Simulation summary

BiSF [P63mc] was studied in r2SCAN shifted to the HSE06 gap + SOC, where its calculated excess of the optical onset over the energy gap equals 0.27 eV, its direct absorption onset at α = 10 μm⁻¹ equals 2.55 eV, its α_dir(589 nm) equals 1.9 per μm and its ideal PCE at 0.5 μm absorber thickness (direct transitions only) equals 18.9 %.